We ran r2SCAN+rVV10 on NiPd<sub>3</sub>Se<sub>8</sub> in C2/m and found that its σ<sub>abs</sub>/V for a small spherical nanoparticle in water at λ = 400–700 nm is 15 μm²/μm³ and its σ<sub>abs</sub>/V for a small spherical nanoparticle in water at λ = 700–1350 nm is 4.0 μm²/μm³. We ran r2SCAN+rVV10 on Ba<sub>3</sub>Au<sub>4</sub>As<sub>4</sub> in C2/m and found that its σ<sub>abs</sub>/V for a small spherical nanoparticle in water at λ = 400–700 nm is 16 μm²/μm³ and its σ<sub>abs</sub>/V for a small spherical nanoparticle in water at λ = 700–1350 nm is 4.4 μm²/μm³. We ran r2SCAN on Ag<sub>4</sub>In<sub>5</sub> in C2/m and found that its σ<sub>abs</sub>/V for a small spherical nanoparticle in water at λ = 400–700 nm is 8.0 μm²/μm³ and its σ<sub>abs</sub>/V for a small spherical nanoparticle in water at λ = 700–1350 nm is 2.1 μm²/μm³. We ran r2SCAN on YRhSi in Pnma and found that its σ<sub>abs</sub>/V for a small spherical nanoparticle in water at λ = 400–700 nm is 15 μm²/μm³ and its σ<sub>abs</sub>/V for a small spherical nanoparticle in water at λ = 700–1350 nm is 6.7 μm²/μm³. When silver fluoride (AgF) in Pmmn is calculated with r2SCAN, the σ<sub>abs</sub>/V for a small spherical nanoparticle in water at λ = 400–700 nm is 6.7 μm²/μm³ and the σ<sub>abs</sub>/V for a small spherical nanoparticle in water at λ = 700–1350 nm is 0.96 μm²/μm³. We ran r2SCAN on Pd<sub>2</sub>Ag<sub>5</sub>Ga in Pbam and found that its σ<sub>abs</sub>/V for a small spherical nanoparticle in water at λ = 400–700 nm is 28 μm²/μm³ and its σ<sub>abs</sub>/V for a small spherical nanoparticle in water at λ = 700–1350 nm is 2.9 μm²/μm³. We ran r2SCAN on TiCu<sub>4</sub>Zn in Pmmm and found that its σ<sub>abs</sub>/V for a small spherical nanoparticle in water at λ = 400–700 nm is 18 μm²/μm³ and its σ<sub>abs</sub>/V for a small spherical nanoparticle in water at λ = 700–1350 nm is 3.8 μm²/μm³. We ran r2SCAN on Sc<sub>2</sub>MoMn in P4mm and found that its σ<sub>abs</sub>/V for a small spherical nanoparticle in water at λ = 400–700 nm is 15 μm²/μm³ and its σ<sub>abs</sub>/V for a small spherical nanoparticle in water at λ = 700–1350 nm is 4.4 μm²/μm³. When Sr<sub>2</sub>InGa<sub>7</sub> in P-4m2 is calculated with r2SCAN, the σ<sub>abs</sub>/V for a small spherical nanoparticle in water at λ = 400–700 nm is 10 μm²/μm³ and the σ<sub>abs</sub>/V for a small spherical nanoparticle in water at λ = 700–1350 nm is 4.6 μm²/μm³. When La2PdSi3 in P6/mmm is calculated with r2SCAN, the σ<sub>abs</sub>/V for a small spherical nanoparticle in water at λ = 400–700 nm is 13 μm²/μm³ and the σ<sub>abs</sub>/V for a small spherical nanoparticle in water at λ = 700–1350 nm is 5.3 μm²/μm³. We ran r2SCAN on LaAu<sub>2</sub>Ga<sub>3</sub> in P6/mmm and found that its σ<sub>abs</sub>/V for a small spherical nanoparticle in water at λ = 400–700 nm is 15 μm²/μm³ and its σ<sub>abs</sub>/V for a small spherical nanoparticle in water at λ = 700–1350 nm is 4.2 μm²/μm³. When NbNi2B2 in I4/mmm is calculated with r2SCAN, the σ<sub>abs</sub>/V for a small spherical nanoparticle in water at λ = 400–700 nm is 17 μm²/μm³ and the σ<sub>abs</sub>/V for a small spherical nanoparticle in water at λ = 700–1350 nm is 5.3 μm²/μm³. We ran r2SCAN on La<sub>2</sub>Rh<sub>3</sub>Sb<sub>2</sub> in I2<sub>1</sub>3 and found that its σ<sub>abs</sub>/V for a small spherical nanoparticle in water at λ = 400–700 nm is 16 μm²/μm³ and its σ<sub>abs</sub>/V for a small spherical nanoparticle in water at λ = 700–1350 nm is 6.1 μm²/μm³. We ran r2SCAN+rVV10 on CaAgSn<sub>2</sub>Se<sub>4</sub> in P2/m and found that its σ<sub>abs</sub>/V for a small spherical nanoparticle in water at λ = 400–700 nm is 7.0 μm²/μm³ and its σ<sub>abs</sub>/V for a small spherical nanoparticle in water at λ = 700–1350 nm is 6.4 μm²/μm³. When Mg2Pd3Cu in P-3m1 is calculated with r2SCAN, the σ<sub>abs</sub>/V for a small spherical nanoparticle in water at λ = 400–700 nm is 23 μm²/μm³ and the σ<sub>abs</sub>/V for a small spherical nanoparticle in water at λ = 700–1350 nm is 4.7 μm²/μm³. When ScMgInGa in Pmmm is calculated with r2SCAN, the σ<sub>abs</sub>/V for a small spherical nanoparticle in water at λ = 400–700 nm is 14 μm²/μm³ and the σ<sub>abs</sub>/V for a small spherical nanoparticle in water at λ = 700–1350 nm is 4.4 μm²/μm³. When ScHfN in P3m1 is calculated with r2SCAN, the σ<sub>abs</sub>/V for a small spherical nanoparticle in water at λ = 400–700 nm is 20 μm²/μm³ and the σ<sub>abs</sub>/V for a small spherical nanoparticle in water at λ = 700–1350 nm is 8.2 μm²/μm³. We ran r2SCAN+rVV10 on SrAg2Sb2 in I4/mmm and found that its σ<sub>abs</sub>/V for a small spherical nanoparticle in water at λ = 400–700 nm is 11 μm²/μm³ and its σ<sub>abs</sub>/V for a small spherical nanoparticle in water at λ = 700–1350 nm is 7.7 μm²/μm³. When La2YS3 in I4/mmm is calculated with r2SCAN, the σ<sub>abs</sub>/V for a small spherical nanoparticle in water at λ = 400–700 nm is 51 μm²/μm³ and the σ<sub>abs</sub>/V for a small spherical nanoparticle in water at λ = 700–1350 nm is 7.0 μm²/μm³. When Ba<sub>2</sub>Ag<sub>5</sub>Ge<sub>3</sub> in P-4m2 is calculated with r2SCAN, the σ<sub>abs</sub>/V for a small spherical nanoparticle in water at λ = 400–700 nm is 20 μm²/μm³ and the σ<sub>abs</sub>/V for a small spherical nanoparticle in water at λ = 700–1350 nm is 6.1 μm²/μm³. When CaCu<sub>4</sub>Ga<sub>8</sub> in I4/mmm is calculated with r2SCAN, the σ<sub>abs</sub>/V for a small spherical nanoparticle in water at λ = 400–700 nm is 8.6 μm²/μm³ and the σ<sub>abs</sub>/V for a small spherical nanoparticle in water at λ = 700–1350 nm is 2.3 μm²/μm³. When Ag<sub>5</sub>Ga<sub>2</sub>Al<sub>4</sub> in C2/m is calculated with r2SCAN, the σ<sub>abs</sub>/V for a small spherical nanoparticle in water at λ = 400–700 nm is 10 μm²/μm³ and the σ<sub>abs</sub>/V for a small spherical nanoparticle in water at λ = 700–1350 nm is 2.4 μm²/μm³. We ran r2SCAN on NaYbSe<sub>2</sub> in R-3m and found that its σ<sub>abs</sub>/V for a small spherical nanoparticle in water at λ = 400–700 nm is 2.6 μm²/μm³ and its σ<sub>abs</sub>/V for a small spherical nanoparticle in water at λ = 700–1350 nm is 10 μm²/μm³. We ran r2SCAN on YFe<sub>3</sub>Si<sub>2</sub> in P6<sub>3</sub>/mmc and found that its σ<sub>abs</sub>/V for a small spherical nanoparticle in water at λ = 400–700 nm is 18 μm²/μm³ and its σ<sub>abs</sub>/V for a small spherical nanoparticle in water at λ = 700–1350 nm is 6.0 μm²/μm³.